r2SCAN run on Sc2Tc2O7 in Fd-3m finished: volume of the conventional unit cell = 972.4 Å³, number of formula units Z = 8, volume per atom = 11.05 Å³
PBEsol run on ordered Na0.5Li0.5Cl in P4/mmm finished: unit cell volume (4 atoms) = 79.08 Å³
PBEsol run on Ti3CN2 in I4/mmm finished: volume of the conventional unit cell = 113.8 Å³, number of formula units Z = 2
MACE-MPA-0 (machine-learned potential) run on AuCu2 in I4/mmm finished: volume of the conventional unit cell (6 atoms) = 84.83 Å³